With r²SCAN, we obtain for As1 P1 Se2 Y4 (P2/m) a bulk modulus of 83 GPa. With r²SCAN+rVV10 with HSE06 band edges, we obtain for a H interstitial defect in beta-GaS (P6₃/mmc) a transition level above valence band (+1/-1) of 1.17 eV and a transition level below conduction band (+1/-1) of 1.23 eV. With r²SCAN with HSE06 band edges, we obtain for In on Cd's site in Na4CdU3N8 (R-3m) (remark: further charges may be stable) a transition level above valence band (+1/0) of 1.92 eV and a transition level below conduction band (+1/0) of 0.36 eV. With r²SCAN, we obtain for Na2Bi4O7 (C2/c) a mean Bader basin volume (Na) of 8.9 Å³, a mean Bader basin volume (Bi) of 27.4 Å³ and a mean Bader basin volume (O) of 16.8 Å³. Calculations on Er4YAl15 (R-3m) with r²SCAN yield an electrons per atom (filled shells, Er 5d) of 2.7, a band centre from the Fermi level (filled shells, Er 5d) of -2.48 eV, an electrons per atom (filled shells, Y 4d) of 2.6, a band centre from the Fermi level (filled shells, Y 4d) of -2.39 eV, an electrons per atom (filled shells, Al 3p) of 2.0 and a band centre from the Fermi level (filled shells, Al 3p) of -3.33 eV. Calculations on Br1 Li1 (F-43m) with HSE06 yield a theoretical least direct gap of 6.17 eV. As measured, Br1 Li1 (Fm-3m) has a band gap of 7.9 eV. Calculations on p-type transport in Cu1 Hf1 Sc1 Se4 (Imma) with HSE06 with spin–orbit coupling yield a highest power factor over relaxation time (300 K) of 4.7 ×10¹⁰ W/(m K² s), a highest power factor over relaxation time (600 K) of 14 ×10¹⁰ W/(m K² s) and a highest power factor over relaxation time (900 K) of 30 ×10¹⁰ W/(m K² s). With PBEsol, we obtain for Os2N (P63/mmc) an energy of formation of 0.65 eV/atom. With r²SCAN, we obtain for NbNi2Ir (P4/mmm) a theoretical band gap of 0.00 eV. Calculations on Cs2NaCmAt6 (Fm-3m) with r²SCAN+rVV10 yield an energy above hull of 26 meV/atom, a density of 6.07 g/cm³, a net moment of 0.00 μB per formula unit and a formation energy with spin-orbit coupling of -1.265 eV/atom. Calculations on Cs1 Dy1 Se3 Zn1 (Cmcm) (300 K) with r²SCAN+rVV10 yield a median free path (heat carriers) of 15 nm, a median speed (heat carriers) of 1.5 km/s and a median lifetime (heat carriers) of 11 ps. Calculations on Ge1 Mn1 Na2 S4 (I-4) with r²SCAN yield an energy of formation of -1.04 eV/atom. With r²SCAN, we obtain for Ag6 Ca5 Y1 (Cmmm) a volume of 24.7 Å³/atom. With r²SCAN+rVV10, we obtain for P42/mnm ZnF2(101) on R-3m LiRhO2(10-14) a work of separation of 1.17 J/m², a shortest distance across of 1.90 Å and an interface dipole of 0.676 eV. Calculations on the (001) surface of Ho(TeO3)Cl (Pnma) (ending in Cl over O) with r²SCAN (remark: 4f levels left out) yield a filled surface states above valence top of 0.99 eV, an empty surface states below conduction bottom of 0.23 eV and a tensile surface stress averaged over directions of 1.5 N/m. Calculations on PtSSe on Mo0.75W0.25S2 with r²SCAN+rVV10 with HSE06 band edges yield an electron barrier from the lower sheet into the upper of 0.153 eV.